DFT results

| Formula | Symmetry | System | Method | Remark | Result |
|---|---|---|---|---|---|
| delafossite CuAlO2 | R-3m | O 1s core level | HSE | - | binding energy relative to the valence band maximum 529.17 eV |
| amorphous 61.4ZrO$_{2}$–13.6Ta$_{2}$O$_{5}$–25TiO$_{2}$ (mol%) | - | - | r2SCAN+rVV10 | a learned potential made the glass | ion-clamped dielectric constant 4.74; static dielectric constant ε$_{0}$ 23.9 |
| triclinic MgGa$_{2}$Se$_{2}$STe | P1, triclinic | - | r2SCAN+D3(BJ)-ATM | doubtful: it includes the strain energy of another functional's geometry | ΔH$_{f}$ -0.88 eV/atom |
| cubic Co$_{2}$AlSi$_{3}$ | Pn$\bar{3}$m, cubic | - | GAM | - | density of states N(E) averaged over approximately E$_{F}$ ± 0.4 eV 0.507 states/eV per atom; Voigt–Reuss–Hill shear modulus 70.29 GPa; aggregate Young's modulus Y (VRH) 187.9 GPa; highest Gamma-point phonon wavenumber of the calculated cell 447.1 cm^-1; mixing energy relative to CoSi$_{2}$ and CoAl$_{2}$ in the Fm$\bar{3}$m structure 17.99 meV/atom; Hill-averaged Poisson ratio 0.336 |